r²SCAN run on Nb2Cu3Ga (10-12) (P6_3/mmc, no. 194) finished: surface energy = 2.14 J/m^2
r²SCAN run on CrB-type VB finished: mean force-constant self-term for V = 326 N/m, mean force-constant self-term for B = 266 N/m
HSE06 run on ZnTe (F-43m), interstitial W finished: zero-phonon transition energy for electron capture by the q = +2 defect = 1.42 eV, lattice relaxation energy for electron capture by the +2 charge state = 0.16 eV, mean phonon energy Eph for capture of an electron by the +2 charge state = 19 meV, HR factor S, lower limit (e⁻ capture, charge state +2) = 8.4, classical barrier for nonradiative electron capture in the +2 charge state = 2.46 eV, luminescence band maximum for radiative capture of an electron by the defect with charge +2 = 1.26 eV
r²SCAN run on TiGe2 (Cmcm) finished: unscreened Drude plasma energy = 2.99 eV, smallest principal Drude plasma energy ħω_p = 1.92 eV, lowest plasmon energy = 18.28 eV, solar-weighted absorptance of an optically thick sample = 44 %, T_lum (film thickness 10 nm) = 16 %, spectral extent of optical hyperbolicity = 0.00 eV